Simulation summary

Mg2FeI6 (space group C2/m)
functional: DFT-HSE06
computed band gap: 3.3 eV

La2ZrS5 (space group Pnma)
functional: DFT-HSE06
computed band gap: 1.9 eV

MnV4O10 (space group C2)
functional: r²SCANh
computed band gap: 1.3 eV

Cs3KRe2O8 (space group C2/m)
functional: DFT-r2SCAN
computed band gap: 1.1 eV

laitakarite (Bi4Se2S)
functional: r²SCAN+D3(BJ)
computed band gap: 0.0 eV

Na4FeCl6F (space group F-43m)
functional: DFT-HSE06
computed band gap: 3.2 eV

Pb3HgSSe3 (space group Pm), lattice fixed to that of Cd3HgSSe3
functional: M06-HF
computed band gap: 5.4 eV

dicalcium silicate (Ca2SiO4) (space group C2/c)
functional: DFT-HSE06
computed band gap: 6.3 eV

PrErS3 (space group P2_1/m)
functional: DFT-HSE06
remark: 4f levels left out
computed band gap: 1.4 eV

α-germanium telluride (space group R3m)
functional: GLLB-SC
computed band gap: 0.9 eV
experiment: optical gap 0.8 eV (crystalline, approximate absorption edge, probably Burstein-shifted above the true gap)

corderoite (Hg3S2Cl2) (space group I2_13)
functional: DFT-HSE06
computed band gap: 3.1 eV
experiment: band gap 2.56 eV (indirect)

VTaP2 (space group Imm2), lattice fixed to that of VMoP2
functional: DFT-HSE06
computed band gap: 0.0 eV